DFT results

Compound	Symmetry	Case	Theory	Remark	Result
tetragonal Ga5Zn3Ca2	P-4m2, no. 115	-	r²SCAN	-	elastic shear modulus 30.1 GPa; modulus of elasticity in tension 78.2 GPa; Poisson ratio (ν) 0.30; crystallographic density D_x 5.46 g/cc; bulk modulus (K) 63.6 GPa; elastic anisotropy index Aᵁ 0.07
monoclinic GaMg2Si	P2_1/m, no. 11	-	r²SCAN	-	lightness (L*) 78; CIELAB a* -4; yellowness (b*) -8; chroma C* 9
monoclinic Ga3Ir2Sr4	C2/m, no. 12	-	r²SCAN	-	theoretical electronic band gap E_g with SOC included 0.00 eV
Ga3Cu/amorphous Al2O3 interface	-	-	r2SCAN with HSE06 band edges	a learned potential made the glass; doubtful	Schottky barrier Φ_p 4.51 eV
M-type hexaferrite BaFe12O19	-	-	B3LYP	-	theoretical energy band gap 2.72 eV
monoclinic PuNiRbSe3	P2_1/m, no. 11	-	HSE06	-	theoretical energy band gap 0.00 eV
hexagonal Nb2CSe	P6_3/mmc, no. 194	-	r²SCAN	metallic, and in good metals electrons carry most of the heat	bulk-to-shear modulus ratio 2.07; longitudinal sound velocity v_L 5.92 km s⁻¹; transverse sound velocity 3.21 km s⁻¹; v_m 3.58 km s⁻¹; Debye temperature 433 K; κ_min 1.1 W/mK
cubic MnMg6Se8	Fm-3m, no. 225	-	r²SCAN	-	incompressibility 58 GPa
Sr3Mg2Cu2Sb4	P-3m1	electrons	HSE06+SOC	-	(S²σ/τ)_max at room temperature 12 ×10¹⁰ W/(m K² s); (S²σ/τ)_max at T = 600 K 39 ×10¹⁰ W/(m K² s); (S²σ/τ)_max at T = 900 K 68 ×10¹⁰ W/(m K² s)
monoclinic Na2Si3O7·H2O	P2_1/c, no. 14	-	r2SCAN shifted to the HSE06 gap	-	threshold energy for direct absorption of 1 per micrometer 6.73 eV; theoretical offset of the absorption onset above the band gap 0.31 eV; threshold energy for direct absorption of 10 per micrometer 8.27 eV; direct optical absorption coefficient α at λ = 589 nm 0.00 per μm; ideal PCE at 0.5 μm absorber thickness (direct transitions only) 0.0 %
amorphous 76ZrO2·15SiO2·9SrO	-	-	r2SCAN+rVV10	a learned potential made the glass	vibrational specific heat (harmonic, T = 500 K) 0.571 J/(g K); vibrational specific heat (harmonic, T = 600 K) 0.592 J/(g K)
AgInCr4Se8	F-43m	-	r²SCAN	-	elastic shear modulus 28 GPa; modulus of elasticity in tension 74 GPa
Sr on 4H-SiC(0001)	-	-	r²SCAN	-	energy per unit interface area 1.35 J m-2
orthorhombic Ti2HfC	Cmmm, no. 65	-	r²SCAN	-	Hf 5d partial density of states at the Fermi level per eV per Hf atom 0.60; Ti 3d partial density of states at the Fermi level per eV per Ti atom 0.98; C 2p partial density of states at the Fermi level per eV per C atom 0.11
Ti2PdSb3	P-4m2	-	r²SCAN	-	lowest zone-center optical phonon frequency (negative if imaginary) 60.70 cm-1
Y4ZnTe	Pnma	-	r²SCAN	-	ΔH_f -0.63 eV per atom